Calculated properties

## Ag2Se2O7 (No. 12)
r2SCAN results
electron density-of-states effective mass: 0.42 m0
conduction-band effective DOS at room temperature: 6.9e+18 cm^-3
energy difference between the first and second conduction bands: 3.14 eV
mh*: 1.6 m0
hole DOS effective mass: 4.4 m0
effective valence band density of states (300 K): 2.4e+20 cm^-3

## W6MoCr (Cmmm)
r2SCAN results
net magnetic moment μ: 0.03 μB per atom

## BaSr2BPO3 (P63mc)
r2SCAN results
formation energy per atom: -2.55 eV per atom

## Hf2ZnIn (No. 123)
r2SCAN results
optical absorption per unit volume of a small spherical particle in water between 400 and 700 nm: 15 μm²/μm³
optical absorption per unit volume of a small spherical particle in water between 700 and 1350 nm: 6.1 μm²/μm³